Calculated properties

Ni$_7$Co$_4$Fe (P$\bar{1}$, #2), (010) surface by r²SCAN → E$_{ads}$ of H$_2$O (r2SCAN) -0.84 eV